Pd2NbIn (P4/mmm, tetragonal) by DFT (r2SCAN) -> modulus of elasticity in shear 57.2 GPa, Young's modulus (Y) 154 GPa, Poisson's ratio 0.34, crystallographic density Dx 10.4 g/cm3, hydrostatic bulk modulus 165 GPa, universal anisotropy index A^U 0.66
L10 NiPd (201) surface by DFT (PBEsol) -> surface energy σ 2.1 J m⁻²
K5H4Cl (R-3m, rhombohedral) by vdW-DF3-opt2 (remark: doubtful) -> directionally averaged hole effective mass (harmonic mean) 2.409 mₑ
LiIrIn2 (Fm-3m) by DFT (r2SCAN) -> imaginary part of the dielectric constant due to interband transitions at 3 eV 11, imaginary part of the dielectric constant due to interband transitions at 5 eV 6.6
Mg7Rh3 (C2/m) by DFT (r2SCAN) -> mean Mg Bader volume 6.7 Å³, mean Rh Bader volume 41.3 Å³
Ca2Ir4ZnGa3 (P-4m2, tetragonal) by TM (remark: doubtful: the cell isn't fully relaxed) -> V/N 18 Å3/atom
SrRhSb (P21/c), (100) surface, ending in Sr over Sb by r²SCAN+rVV10 -> direction-averaged surface stress (tensile positive) 1.4 N/m
Y5Bi4Te (I4/m, tetragonal) by r²SCAN+rVV10 -> Y 4d contribution to N(EF) in states per eV per Y atom 0.37, Bi 6s contribution to N(EF) in states per eV per Bi atom 0.002, Bi 6p contribution to N(EF) in states per eV per Bi atom 0.068, Te 5s contribution to N(EF) in states per eV per Te atom 0.002, Te 5p contribution to N(EF) in states per eV per Te atom 0.039